Cs3Pd3S4 (space group Cmmm) by DFT-r2SCAN => ρ 4.47 g/cc, energy relative to competing phases 117 meV atom⁻¹, cohesive energy per atom 3.43 eV per atom, density of states at the Fermi level 0.53 per eV per atom
Mn4ON2 (space group P42/nmc) by DFT-r2SCAN => formation energy -0.81 eV per atom
fcc Cu, -0.8% biaxial strain parallel to (001) by WC => basal-plane ρλ 6.497 10⁻¹⁶ Ω m², ρλ figure of merit for c-axis transport 6.443 10⁻¹⁶ Ω m²
V2MnSb3 (space group P63/mmc) by DFT-r2SCAN => ρ 6.85 g/cc, energy relative to competing phases 48 meV atom⁻¹, cohesive energy per atom 3.58 eV per atom, density of states at the Fermi level 0.49 per eV per atom